Calculated properties

When SnIrS (No. 14) is calculated with DFT-r2SCAN, the average Bader volume of Sn is 18.3 Å^3, the average Bader volume of Ir is 19.7 Å^3 and the average Bader volume of S is 19.1 Å^3.